| Crystal | Space group | Case | Theory | Result |
|---|---|---|---|---|
| antiperovskite Lu$_3$AlC | Pm-3m, no. 221 | - | DFT-r2SCAN | ΔE$_f$ -0.58 eV/atom |
| Ba$_2$TeI | R-3m, no. 166 | - | r²SCAN+rVV10 | first-neighbor distance r(Ba–Te) 3.41 angstrom; first-neighbor distance r(Ba–I) 3.56 angstrom |
| (110) Fe$_8$Si surface | I4/mmm, no. 139 | 10.3 Å thin film | rMS-RPBEl | work function 4.68 eV |
| IrPd$_8$ | I4/mmm, no. 139 | - | DFT-r2SCAN | μ_0M_s 0.38 T; spin polarization at the Fermi level -50 % |
| CaNiSb | Pnma, no. 62 | - | DFT-r2SCAN | bulk modulus B$_0$ 77 GPa |
| Pd$_4$CuAl$_3$ | P4/mmm, no. 123 | - | DFT-r2SCAN | real dielectric function ε$_1$(633 nm) -11; imaginary relative permittivity (2nk) at 633 nm 8.7 |
| Na$_5$Al(PO$_4$)$_2$F$_2$ | P-3, no. 147 | - | r²SCAN shifted to the HSE06 gap | zero-frequency electronic refractive index 1.51; high-frequency dielectric constant 2.27; refractive index n (λ = 589 nm) 1.51; birefringence Δn at long wavelengths 0.001; refractive-index anisotropy at 589 nm 0.001; Abbe number 85 |
| ZrNi$_2$Si$_2$ | I4/mmm, no. 139 | - | DFT-r2SCAN | density of states within about 0.2 eV of the Fermi energy 0.548 states/eV per atom |